DFT results

Crystal, Symmetry, Case, Method, Result
Ca2TaIr4Si3, P-4m2, -, r²SCAN, energy above hull 17 meV/atom; cohesive energy 6.36 eV/atom; states at Fermi level 0.61 per eV per atom; unenhanced Sommerfeld coefficient 14.3 mJ/(mol K²); density 10.57 g/cm³; formation energy with spin-orbit coupling -0.893 eV/atom
Ca7PbPd8Te8O48, P-3, element: Pb, "r²SCAN, harmonic", ratio of the lowest phonon gap's upper edge to its lower (1 if there is no gap) by r2SCAN 1.34; zero-point energy by r2SCAN 72.5 meV per atom; vibrational entropy at 298 K by r2SCAN 1274 J/(mol K); mean frequency of Pb's vibrations by r2SCAN 83 cm⁻¹; mean force constant of Pb by r2SCAN 103 N/m; root-mean-square displacement of Pb along one axis at 0 K by r2SCAN 0.0331 Å